r2SCAN meta-GGA run on wesselsite (strontium copper tetrasilicate) finished: magnetization = 0.055 T
HSE06 + SOC run on ZnₓCd₁₋ₓSe (x = 0.375)/ZnₓMg₁₋ₓSe (x = 0.1875) heterojunction, strained to InP (001) finished: CBO (Zn₀.₁₈₇₅Mg₀.₈₁₂₅Se relative to Zn₀.₃₇₅Cd₀.₆₂₅Se) = 0.901 eV, VBO (Zn₀.₃₇₅Cd₀.₆₂₅Se relative to Zn₀.₁₈₇₅Mg₀.₈₁₂₅Se) = 0.700 eV, calculated energy gap of Zn₀.₃₇₅Cd₀.₆₂₅Se = 1.62 eV, calculated energy gap of Zn₀.₁₈₇₅Mg₀.₈₁₂₅Se = 3.22 eV